First-principles data

With DFT-r2SCAN, we obtain for LaMgGa [#189] a La 5d projected DOS at the Fermi level (states/eV per La atom) of 0.25, a La 4f projected DOS at the Fermi level (states/eV per La atom) of 0.022, a Ga 4s projected DOS at the Fermi level (states/eV per Ga atom) of 0.003 and a Ga 4p projected DOS at the Fermi level (states/eV per Ga atom) of 0.11.
With r²SCAN with HSE06 band edges, we obtain for thortveitite (scandium disilicate) [#12] (remark: only lower bounds) a p-type pinning level above the valence band edge of 1.57 eV and a depth of the n-type pinning level below EC of 0.45 eV.